First-principles data

According to r2SCANh, kesterite ZnAg$_2$GeS$_4$ has a cell volume V of 343.5 Å³ and a number of formula units Z of 2.